Simulation summary

DFT (PBE) run on KMgP (P4/nmm) finished: volume = 25.3 Å³ per atom
r²SCAN, for one domain at 0 K run on CaAlSiH (P3m1) finished: size of the longitudinal piezoelectric coefficient d along c = 16.2 pC/N
DFT (r2SCAN) run on NaORb3 (Pm-3m) finished: volume = 39.9 Å³ per atom
r²SCAN+rVV10 run on ZnGeTe5 (I-4) finished: lowest optical vibration at Γ = 58 cm⁻¹, highest vibration at Γ, with the longitudinal shift = 235 cm⁻¹
DFT-LDA run on BaHgAs (P-6m2) finished: net moment = 0.00 μB per atom
GLLB-SC run on cadmium sulfide (P6_3mc) finished: mean electron mass = 0.17 electron masses [experiment: CdS (phase not stated): electron mass = 0.2 m_e (isotropic)]
PBE+D3 run on antimony trisulfide (R-3m), freestanding sheet, 1L finished: cleavage energy = 0.32 J/m²
PET-OMAD-S (machine-learned potential) run on fluorite-type barium chloride finished: shear modulus (Hill average) = 8.75 GPa, Young's modulus (Hill average) = 24.04 GPa, elastic constant C11 = 48.68 GPa, elastic constant C12 = 23.31 GPa, elastic constant C44 = 6.80 GPa, Poisson's ratio (Hill average) = 0.374
DFT (r2SCAN) run on HoNiP2 (I-4m2) (remark: 4f moments left out) finished: net moment = 0.00 μB per atom
DFT (PBE) run on CaIn2Ni3 (P6/mmm), compare: mixture finished: volume in PBE = 17.97 Å³ per atom, formation energy in PBE = -0.226 eV per atom
MACE-MPA-0 (machine-learned potential) run on Cd4SSeTe2 (Pmm2) finished: energy of formation = -0.54 eV per atom
DFT (r2SCAN) run on Cr2Se6V3 (R3) finished: density = 5.72 g/cm³, energy above competing phases = 25 meV/atom, cohesive energy = 4.23 eV/atom